First-principles data

Compound; Symmetry; System; Functional; Result
RbCrC2O6; R-3; B(C) center, 1 of 8 replaced; DFT-PBEsol; substitutional energy -1.92 eV
RhS2O6F2; P-1; -; hybrid DFT (HSE06); "ε∞ 2.58; refractive index 1.60; linear birefringence 0.152; below-gap reflectance 0.054; electronic part of the polarisability (αel) 12.0 Å³ per formula unit"
delafossite copper scandium oxide; R-3m; C(O) center, optimal growth conditions for forming the defect; r2SCAN with HSE06 band edges; midgap formation energy 7.40 eV
ordered CsSb0.5As0.5; Imm2; -; r2SCAN+rVV10; "E_hull 58 meV/atom; cohesive energy (E_coh) 2.42 eV/atom; density ρ 4.73 g/cm^3; DFT+SOC formation energy -0.566 eV/atom"